Simulation summary

1. CuSe2 (Pnnm), (100) surface, 5.1 Å film: r²SCAN theoretical E_gap 0.00 eV [experiment: bulk CuSe2 (phase not stated): band gap 0 eV (a metal, no gap)]
2. InAl3N4 (#156), uniaxial strain ε = -3.6% along [0001]: AM05 theoretical smallest valence-to-conduction band gap at the same k-point 1.748 eV
3. Lu2HfO5 (P-1): r²SCAN cell volume per atom 12.8 Å³/atom
4. Ba2MgCl6 (#225): r2SCAN0 cell volume per atom 25.3 Å³/atom
5. Fe2O3 (ferric oxide) (#9): r2SCAN+U μ_0M_s 0.00 T, magnetic energy difference ΔE = E_other − EFM (lowest-energy other order) -217 meV per magnetic atom [experiment: Fe2O3 (γ (maghemite, defect spinel), Fd-3m): saturation magnetisation 0.511 T]
6. YAB (YAl3(BO3)4) (R32), temperature: 300: Boltzmann equation in r2SCAN average phonon broadening relative to mode frequency at 300 K from the BTE with the r2SCAN functional 1.0 %, off-diagonal fraction κOD/κL at 300 K (BTE, r2SCAN) 6 %
7. Sn4Se3I2 (#164): r2SCAN+rVV10 formation energy from the elements -0.46 eV per atom
8. LaAuZnGe (#63): r²SCAN cell volume per atom 21.9 Å³/atom